First-principles data

| Compound | Symmetry | Method | Result |
|---|---|---|---|
| Ni5ZrSb | P4/mmm | r2SCAN | reflectivity at 450 nm 60 %; reflectivity at 550 nm 66 %; reflectivity at 633 nm 69 %; reflectivity at 650 nm 68 % |
| AsGaO2S | P4mm | SevenNet-l3i5+D3(BJ) (machine-learned potential) | lowest zone-centre optic mode frequency (negative when imaginary) -134.3 cm^-1 |